CsCuF4 [P4/nmm, No. 129]
functional: r²SCAN
cell volume V: 375.6 Å³
number of formula units Z: 4

Mg2Pd5PtB [I4mm]
functional: PET-OMat-S (machine-learned potential)
cell volume V: 268.0 Å³
number of formula units Z: 2

Al4As3Sb [Cm, No. 8]
functional: PET-OMat-S (machine-learned potential)
cell volume V (16 atoms): 401.8 Å³
volume per atom: 25.11 Å³

Li2CdGeO4 [I-42m, No. 121]
functional: HSE06
cell volume V: 184.8 Å³
number of formula units Z: 2
volume per atom: 11.55 Å³

ZrSi2O6 [C222, No. 21]
functional: LDA
cell volume V: 301.0 Å³
number of formula units Z: 2

rock-salt ZrN [Fm-3m]
functional: r²SCAN
cell volume V (8 atoms): 96.55 Å³

AlGa7Ge4O20 [P2, No. 3]
functional: r²SCAN
cell volume V (32 atoms): 391.3 Å³

GeBiSbS4 [I-4m2]
functional: GGA-PBEsol
cell volume V: 323.8 Å³
number of formula units Z: 2

Cs2Si2S5 [I-42m, No. 121]
functional: GGA-PBE
cell volume V: 1199 Å³
number of atoms in the cell: 36

Y2O2Se [P-3m1, No. 164]
functional: HSE06+D3
cell volume V (5 atoms): 83.25 Å³

LaTaO4 [C2/c, No. 15]
functional: MACE-MPA-0+D3(BJ) (machine-learned potential)
cell volume V (24 atoms): 330.6 Å³
volume per atom: 13.78 Å³

Rb4Fe3O6 [C2/m, No. 12]
functional: PBE+U
cell volume V (26 atoms): 529.6 Å³

Cd2Zn3S3Se2 [R3m]
functional: GGA-PBEsol
cell volume V (hexagonal axes): 680.1 Å³
number of formula units Z: 3
volume per atom: 22.67 Å³

MgHgPbSiP4 [I-4, No. 82]
functional: GGA-PBEsol
cell volume V: 374.5 Å³
number of formula units Z: 2

Pt3Au2 [Cmcm, No. 63]
functional: r²SCAN
cell volume V (80 atoms): 1297 Å³

Ga8P7Sb [Cm]
functional: GFN1-xTB (tight binding)
cell volume V: 742.9 Å³
number of formula units Z: 2
volume per atom: 23.21 Å³